Calculated properties

According to DFT (PBEsol), hexagonal Zr$_{2}$ZnN (No. 194) has a conventional cell volume (Z = 2) of 127.3 Å³.
According to DFT (r2SCAN), MnTa3O6 (C2/m) has a conventional cell volume (40 atoms) of 466.8 Å³ and a volume per atom of 11.67 Å³.
According to EAM (force field), MoTa2W3 (P-3m1) has a conventional cell volume (6 atoms) of 98.69 Å³ and a volume per atom of 16.45 Å³.
According to DFT (PBEsol), rhombohedral Ca$_{2}$SrP$_{2}$O$_{8}$ (No. 166) has a conventional cell volume (hexagonal axes, Z = 3) of 455.5 Å³.
At the DFT (PBE) level, monoclinic CoNiGeSi (No. 6) shows a conventional cell volume (Z = 4) of 205.4 Å³.
According to DFT (r2SCAN), Rh2NiAl3 (P4/mmm) has a conventional cell volume (Z = 1) of 76.50 Å³.
At the DFT (r2SCAN) level, rock salt potassium iodide shows a conventional cell volume (8 atoms) of 353.8 Å³ and a volume per atom of 44.23 Å³.
According to DFT (r2SCAN), tetragonal Hg$_{2}$SiTe$_{4}$ (No. 121) has a conventional cell volume (14 atoms) of 485.4 Å³.
At the DFT (r2SCAN) level, marcasite FeS2 (Pnnm) shows a conventional cell volume of 81.12 Å³, a number of formula units Z of 2 and a volume per atom of 13.52 Å³.
At the PBE+D3(BJ) level, HfSnS4 (C2/m) shows a conventional cell volume of 267.3 Å³ and a number of atoms in the cell of 12.
At the r²SCAN+D3(BJ) level, S1 Se1 Te2 Zn4 (P3m1) shows a conventional cell volume of 194.9 Å³, a number of atoms in the cell of 8 and a volume per atom of 24.36 Å³.
At the r²SCAN+D4 level, orthorhombic magnesium gallium oxide (No. 63) shows a conventional cell volume (Z = 4) of 260.1 Å³.
At the PET-OMAD-S (machine-learned potential) level, orthorhombic MgCdHg$_{2}$Se$_{4}$ (No. 25) shows a conventional cell volume (8 atoms) of 223.4 Å³.
According to PET-OMAD-S (machine-learned potential), orthorhombic Li$_{2}$BaP$_{2}$ (No. 69) has a conventional cell volume (Z = 4) of 385.9 Å³ and a volume per atom of 19.30 Å³.
According to SCAN, tetragonal caesium tetrafluoroaluminate (No. 119) has a conventional cell volume (Z = 2) of 226.6 Å³.
At the optB86b-vdW level, orthorhombic CsSnH (No. 40) shows a conventional cell volume of 395.4 Å³ and a number of atoms in the cell of 12.
According to r²SCAN+rVV10, tetragonal rubidium tribromide (No. 123) has a conventional cell volume of 186.9 Å³ and a number of formula units Z of 1.
At the MACE-MPA-0+D3(BJ) (machine-learned potential) level, rhombohedral ordered In$_{0.5}$Ga$_{1.5}$O$_{3}$ (No. 146) shows a conventional cell volume (hexagonal axes) of 316.1 Å³ and a number of atoms in the cell of 30.
At the DFT (r2SCAN) level, hexagonal Hf$_{5}$MnSn$_{3}$ (No. 193) shows a conventional cell volume (18 atoms) of 368.5 Å³.
According to r²SCAN+D3(BJ)-ATM, monoclinic In$_{3}$Ga$_{3}$Sb$_{2}$AsP$_{3}$ (No. 8) has a conventional cell volume of 617.4 Å³ and a number of atoms in the cell of 24.
At the MACE-MPA-0 (machine-learned potential) level, K2TiF6 (P-3m1) shows a conventional cell volume (Z = 1) of 140.7 Å³.
According to DFT (PBEsol), Y2S2Te (P-3m1) has a conventional cell volume (Z = 1) of 128.0 Å³.
At the OFR2 level, trigonal NiAuAgSn$_{2}$ (No. 156) shows a conventional cell volume of 94.94 Å³ and a number of atoms in the cell of 5.
At the revPBE level, alpha-Zr (P63/mmc) shows a conventional cell volume (2 atoms) of 47.44 Å³.